Computed values

BaCaIr2O8 (C2) by PBEsol → unit cell volume 367.1 Å³, number of formula units Z 2, volume per atom 15.30 Å³
RbSn2IrS6 (C2/m) by PBE → unit cell volume (Z = 2) 581.6 Å³
TiPdGe (P-62m) by HSE06 → unit cell volume 138.8 Å³, number of atoms in the cell 9
Be2CON2 (P63cm) by r2SCAN+rVV10 → unit cell volume (Z = 12) 528.5 Å³, volume per atom 7.340 Å³
rock-salt lithium iodide by LDA → unit cell volume 195.5 Å³, number of atoms in the cell 8, volume per atom 24.44 Å³
V2S (P4/nmm) by r2SCAN+D3(BJ) → unit cell volume (Z = 2) 83.19 Å³
C5H3N2Cl5 (P1) by r²SCAN → unit cell volume 251.4 Å³, number of atoms in the cell 15, volume per atom 16.76 Å³
NbPd2 (Immm) by HSE03 → unit cell volume (6 atoms) 92.89 Å³